Calculated properties

MgTe0.378Se0.622 [F-43m], random alloy
functional: r2SCAN+rVV10
mixing energy: 15.1 meV/atom
interaction parameter: 0.128 eV per shared site
density: 3.53 g/cm³
volume above Vegard's law: -0.3 %